{"compound": "silyl bromide", "space_group": "Cmc21, #36", "system": "at p = 2 GPa", "method": "rVV10", "minimum optical phonon frequency ω_min at the Γ point (imaginary modes negative) [cm-1]": 52.08}
{"compound": "Zn2AuCa5", "space_group": "I4/mcm, #140", "system": "(101) slab, top layer Ca, then Ca and Zn and, on the other side, top layer Ca, then Zn", "method": "r²SCAN", "average surface energy of the two slab faces [J/m2]": 0.70, "tensile surface stress averaged over both faces and all in-plane directions [N/m]": 0.8}
{"compound": "Y2CF2", "space_group": "P-3m1, #164", "method": "r²SCAN", "atomic volume [Å3/atom]": 14.7}
{"compound": "V2PtSe6", "space_group": "C2/m, #12", "method": "r²SCAN+rVV10", "Fermi-level DOS including spin-orbit effects [per eV per atom]": 0.21}